Computed values

Calculations on Nb6NiRh [Pm-3] with r²SCAN (remark: metallic, and in good metals electrons carry most of the heat) yield an electronic thermal conductivity by Wiedemann Franz at 300 K of 9.6 W/(m K), a bulk over shear modulus of 2.34, a longitudinal sound speed of 5.97 km/s, a transverse sound speed of 3.11 km/s, a mean sound speed of 3.48 km/s, a Debye temperature of 406 K and a minimum lattice thermal conductivity of 1.0 W/(m K).

With r²SCAN, we obtain for intermetallic SrRh2Sn2 [#129] (remark: metallic, and in good metals electrons carry most of the heat) an electronic thermal conductivity by Wiedemann Franz at 300 K of 20 W/(m K), a bulk over shear modulus of 3.26, a longitudinal sound speed of 4.20 km/s, a transverse sound speed of 1.96 km/s, a mean sound speed of 2.21 km/s, a Debye temperature of 234 K and a minimum lattice thermal conductivity of 0.57 W/(m K).

With r²SCAN, we obtain for molybdenum manganese boride (Mo2MnB2) [#127] (remark: metallic, and in good metals electrons carry most of the heat) an electronic thermal conductivity by Wiedemann Franz at 300 K (PBEsol) of 19 W/(m K), a bulk over shear modulus of 1.45, a longitudinal sound speed of 7.97 km/s, a transverse sound speed of 4.78 km/s, a mean sound speed of 5.29 km/s, a Debye temperature of 716 K and a minimum lattice thermal conductivity of 2.0 W/(m K).

With r²SCAN, we obtain for nickel monoboride [#63] (at 300 K) (remark: metallic, and in good metals electrons carry most of the heat; the lattice part leaves out scattering by electrons, so may be too high) an electronic thermal conductivity by Wiedemann Franz at 300 K of 75 W/(m K), a lattice thermal conductivity (a) of 21 W/(m K), a lattice thermal conductivity (b) of 22 W/(m K) and a lattice thermal conductivity (c) of 27 W/(m K). Experiment gives NiB (Cmcm) a thermal conductivity of 22 W/(m K).

Calculations on fluorite-type PtSn2 [#225] (at 300 K) with r²SCAN (remark: metallic, and in good metals electrons carry most of the heat; the lattice part leaves out scattering by electrons, so may be too high) yield an electronic thermal conductivity by Wiedemann Franz at 300 K of 63 W/(m K), a lattice thermal conductivity of 3.5 W/(m K), an isotopically pure lattice thermal conductivity of 3.6 W/(m K), a lattice thermal conductivity in 100 nm grains of 2.7 W/(m K), a lattice thermal diffusivity of 2.0 mm²/s, an isochoric heat capacity of 1.78 MJ/(m³ K) and a heat capacity weighted anharmonic linewidth percent of frequency of 2.4.

Calculations on intermetallic CaNiRhGa2 [#119] with r²SCAN (remark: metallic, and in good metals electrons carry most of the heat) yield an electronic thermal conductivity by Wiedemann Franz at 300 K of 43 W/(m K), a bulk over shear modulus of 2.27, a longitudinal sound speed of 4.78 km/s, a transverse sound speed of 2.52 km/s, a mean sound speed of 2.81 km/s, a Debye temperature of 324 K and a minimum lattice thermal conductivity of 0.82 W/(m K).

Calculations on intermetallic Ir7Cu [#225] with r²SCAN (remark: metallic, and in good metals electrons carry most of the heat) yield an electronic thermal conductivity by Wiedemann Franz at 300 K of 53 W/(m K), a bulk over shear modulus of 1.96, a longitudinal sound speed of 5.27 km/s, a transverse sound speed of 2.90 km/s, a mean sound speed of 3.23 km/s, a Debye temperature of 400 K and a minimum lattice thermal conductivity of 1.1 W/(m K).

With r²SCAN, we obtain for intermetallic Ho2Pd2Pb [#127] (remark: metallic, and in good metals electrons carry most of the heat) an electronic thermal conductivity by Wiedemann Franz at 300 K of 27 W/(m K), a bulk over shear modulus of 2.87, a longitudinal sound speed of 3.47 km/s, a transverse sound speed of 1.69 km/s, a mean sound speed of 1.90 km/s, a Debye temperature of 202 K and a minimum lattice thermal conductivity of 0.49 W/(m K).

With r²SCAN, we obtain for intermetallic Zr2Ag [#139] (remark: metallic, and in good metals electrons carry most of the heat) an electronic thermal conductivity by Wiedemann Franz at 300 K of 28 W/(m K), a bulk over shear modulus of 2.56, a longitudinal sound speed of 4.66 km/s, a transverse sound speed of 2.36 km/s, a mean sound speed of 2.64 km/s, a Debye temperature of 284 K and a minimum lattice thermal conductivity of 0.68 W/(m K).

Calculations on lanthanum manganese silicide (LaMn2Si2) [#139] with r²SCAN (remark: metallic, and in good metals electrons carry most of the heat) yield an electronic thermal conductivity by Wiedemann Franz at 300 K (PBEsol) of 2.7 W/(m K), a bulk over shear modulus of 1.28, a longitudinal sound speed of 5.69 km/s, a transverse sound speed of 3.52 km/s, a mean sound speed of 3.88 km/s, a Debye temperature of 437 K and a minimum lattice thermal conductivity of 1.0 W/(m K).

Calculations on holmium rhodium germanide (HoRhGe2) [#71] with r²SCAN (remark: metallic, and in good metals electrons carry most of the heat) yield an electronic thermal conductivity by Wiedemann Franz at 300 K of 20 W/(m K), a bulk over shear modulus of 2.35, a longitudinal sound speed of 4.61 km/s, a transverse sound speed of 2.40 km/s, a mean sound speed of 2.69 km/s, a Debye temperature of 302 K and a minimum lattice thermal conductivity of 0.75 W/(m K).

With r²SCAN, we obtain for A15 Zr3Hg (remark: metallic, and in good metals electrons carry most of the heat) an electronic thermal conductivity by Wiedemann Franz at 300 K of 26 W/(m K), a bulk over shear modulus of 1.73, a longitudinal sound speed of 4.64 km/s, a transverse sound speed of 2.65 km/s, a mean sound speed of 2.94 km/s, a Debye temperature of 314 K and a minimum lattice thermal conductivity of 0.71 W/(m K).

With r²SCAN, we obtain for intermetallic LaYCu2 [#38] (remark: metallic, and in good metals electrons carry most of the heat) an electronic thermal conductivity by Wiedemann Franz at 300 K of 11 W/(m K), a bulk over shear modulus of 4.30, a longitudinal sound speed of 3.50 km/s, a transverse sound speed of 1.48 km/s, a mean sound speed of 1.67 km/s, a Debye temperature of 174 K and a minimum lattice thermal conductivity of 0.44 W/(m K).

With r²SCAN, we obtain for intermetallic Gd2Mg3Ni2 [#65] (remark: metallic, and in good metals electrons carry most of the heat) an electronic thermal conductivity by Wiedemann Franz at 300 K (PBEsol) of 27 W/(m K), a bulk over shear modulus of 2.61, a longitudinal sound speed of 3.83 km/s, a transverse sound speed of 1.93 km/s, a mean sound speed of 2.16 km/s, a Debye temperature of 231 K and a minimum lattice thermal conductivity of 0.55 W/(m K).

With r²SCAN, we obtain for Sr10Si10O [#71] (remark: metallic, and in good metals electrons carry most of the heat) an electronic thermal conductivity by Wiedemann Franz at 300 K of 1.9 W/(m K), a bulk over shear modulus of 1.37, a longitudinal sound speed of 5.25 km/s, a transverse sound speed of 3.19 km/s, a mean sound speed of 3.52 km/s, a Debye temperature of 352 K and a minimum lattice thermal conductivity of 0.73 W/(m K).

Calculations on intermetallic Pd5AuIn2 [#139] with r²SCAN (remark: metallic, and in good metals electrons carry most of the heat) yield an electronic thermal conductivity by Wiedemann Franz at 300 K of 81 W/(m K), a bulk over shear modulus of 3.05, a longitudinal sound speed of 4.32 km/s, a transverse sound speed of 2.06 km/s, a mean sound speed of 2.32 km/s, a Debye temperature of 272 K and a minimum lattice thermal conductivity of 0.73 W/(m K).

Calculations on yttrium indium selenide (Y2InSe) [#63] with r²SCAN+rVV10 (remark: metallic, and in good metals electrons carry most of the heat) yield an electronic thermal conductivity by Wiedemann Franz at 300 K (PBEsol) of 16 W/(m K), a bulk over shear modulus of 1.86, a longitudinal sound speed of 4.58 km/s, a transverse sound speed of 2.56 km/s, a mean sound speed of 2.85 km/s, a Debye temperature of 288 K and a minimum lattice thermal conductivity of 0.62 W/(m K).

Calculations on intermetallic ScZrNi4Al2 [#187] with r²SCAN (remark: metallic, and in good metals electrons carry most of the heat) yield an electronic thermal conductivity by Wiedemann Franz at 300 K of 23 W/(m K), a bulk over shear modulus of 2.68, a longitudinal sound speed of 5.92 km/s, a transverse sound speed of 2.95 km/s, a mean sound speed of 3.32 km/s, a Debye temperature of 406 K and a minimum lattice thermal conductivity of 1.1 W/(m K).